Simulation summary

compound & symmetry & theory & remark & result \\
\hline
K2MgS2 & Ibam, No. 72 & DFT-r2SCAN & - & magnetic moment per formula unit 0.00 μB \\
Sc2S3 & Fddd, No. 70 & r2SCAN+rVV10 & - & total magnetic moment 0.00 μB/formula unit \\
Pd5Te7 & C2/m, No. 12 & DFT-r2SCAN & - & total magnetic moment 0.00 μB/formula unit \\
Pt2TeI2 & I-4m2 & r2SCAN+D4 & - & net magnetic moment 0.00 μB/formula unit \\
Zr4Co3Zn & Pmm2 & DFT-r2SCAN & - & total magnetic moment per formula unit 0.00 μB \\
GaSn2Si2 & I-4, No. 82 & r2SCAN+rVV10 & - & magnetic moment 0.00 μB/formula unit \\
Mg3Ga2O6 & I4/mmm, No. 139 & DFT-r2SCAN & - & total magnetic moment 0.00 μB/formula unit \\
Ag32RhSn7Se32 & Cm, No. 8 & r2SCAN+rVV10 & the magnetic order is undecided & total spin moment per formula unit 0.00 μB \\
CsTlMoO4 & I-4, No. 82 & DFT-r2SCAN & - & total spin moment 0.00 μB per formula unit \\
Li4Ni3Sn(PO4)4 & Pm & r2SCAN+U & the magnetic order is undecided & total magnetic moment per formula unit 2.00 μB \\
PdSe2 & Pa-3, No. 205 & rev-vdW-DF2 & - & net moment 0.00 μB/formula unit \\
Cd2Zn2Te3Se & C2, No. 5 & HSE06+D3 & - & total magnetic moment per formula unit 0.00 μB \\
Li3V3NiO8 & C2 & PBE+U & another spin order may be lower & total magnetic moment 6.0 μB/formula unit \\
Sr2YTcO6 & P21/c, No. 14 & DFT-r2SCAN & - & magnetic moment 2.0 μB per formula unit \\
Al2RuFeO6 & C2/m, No. 12 & DFT-PBEsol & another spin order may be lower & total magnetic moment per formula unit 2.32 μ_B \\
TiTa4W & P4/mmm, No. 123 & r2SCAN+rVV10 & - & net moment 0.00 μB/formula unit \\
RbAg7Ta4Nb4O24 & I4mm, No. 107 & DFT-HSE06 & - & total magnetic moment per formula unit 0.00 μ_B \\
Zn4InP & F-43m, No. 216 & DFT-HSE06 & - & total magnetic moment 0.00 μB per formula unit \\
PtTiTe3S & P3m1, No. 156 & v2-sregTM & - & total magnetic moment 0.19 μB/formula unit \\
CsBaAs & P4/nmm & r2SCAN+rVV10 & - & net magnetic moment 0.00 μB per formula unit \\
KTlRuCl4 & I4mm, No. 107 & r2SCAN+rVV10 & - & magnetic moment per formula unit 0.00 μB \\
Li4MgIn2GeTe2S6 & P2, No. 3 & r2SCAN+rVV10 & - & total magnetic moment per formula unit 0.00 μ_B \\
LaAuAl & Imm2, No. 44 & DFT-PBEsol & - & total spin moment per formula unit 0.00 μB \\
MnUO4 & Imma, No. 74 & r2SCAN+U & - & total magnetic moment per formula unit 5.00 μB \\